compound & space group & method & result \\
\hline
Eu2O2(CN2) & P-3m1 & r²SCAN & solar-weighted absorptance of an optically thick sample 87 %; daylight transmission at 10 nm thickness 93 %; width of the hyperbolic region 0.00 eV; mean imaginary part of the interband dielectric function from 800 to 2500 nm 2.2 \\
Ir$_3$Ca$_2$O$_8$ & R-3m, No. 166 & r²SCAN & solar-weighted absorptance of an optically thick sample 70 %; daylight transmission at 10 nm thickness 96 %; width of the hyperbolic region 0.54 eV; mean imaginary part of the interband dielectric function from 800 to 2500 nm 9.4 \\
WC-type zirconium monosulfide & - & r²SCAN & solar-weighted absorptance of an optically thick sample 52 %; daylight transmission at 10 nm thickness 25 %; width of the hyperbolic region 0.00 eV; mean imaginary part of the interband dielectric function from 800 to 2500 nm 15 \\
Ag$_2$SrNa$_2$As$_2$ & R-3m, No. 166 & r²SCAN & solar-weighted absorptance of an optically thick sample 65 %; daylight transmission at 10 nm thickness 36 %; width of the hyperbolic region 0.00 eV; mean imaginary part of the interband dielectric function from 800 to 2500 nm 4.2 \\
Bi$_3$Te$_2$Se & P-3m1, No. 164 & r2SCAN+rVV10 & solar-weighted absorptance of an optically thick sample 41 %; daylight transmission at 10 nm thickness 9 %; width of the hyperbolic region 0.00 eV; mean imaginary part of the interband dielectric function from 800 to 2500 nm 22 \\
PtLa$_3$NTe & P2$_1$/m, No. 11 & r2SCAN+rVV10 & solar-weighted absorptance of an optically thick sample 66 %; daylight transmission at 10 nm thickness 61 %; width of the hyperbolic region 0.00 eV; mean imaginary part of the interband dielectric function from 800 to 2500 nm 17 \\
DyAsSe & Pnma, No. 62 & r²SCAN & solar-weighted absorptance of an optically thick sample 56 %; daylight transmission at 10 nm thickness 35 %; width of the hyperbolic region 0.00 eV; mean imaginary part of the interband dielectric function from 800 to 2500 nm 18 \\
Cu$_2$SrBaSb$_2$ & P-3m1, No. 164 & r2SCAN+rVV10 & solar-weighted absorptance of an optically thick sample 58 %; daylight transmission at 10 nm thickness 22 %; width of the hyperbolic region 0.00 eV; mean imaginary part of the interband dielectric function from 800 to 2500 nm 1.0 \\
SnPdZr & Pnma, No. 62 & r²SCAN & solar-weighted absorptance of an optically thick sample 46 %; daylight transmission at 10 nm thickness 25 %; width of the hyperbolic region 0.00 eV; mean imaginary part of the interband dielectric function from 800 to 2500 nm 36 \\
In$_2$CuAgSe$_4$ & I-42m, No. 121 & r2SCAN+rVV10 & solar-weighted absorptance of an optically thick sample 73 %; daylight transmission at 10 nm thickness 62 %; width of the hyperbolic region 0.00 eV; mean imaginary part of the interband dielectric function from 800 to 2500 nm 2.9 \\
SnRhTcTi & F-43m, No. 216 & r²SCAN & solar-weighted absorptance of an optically thick sample 45 %; daylight transmission at 10 nm thickness 11 %; mean imaginary part of the interband dielectric function from 800 to 2500 nm 11 \\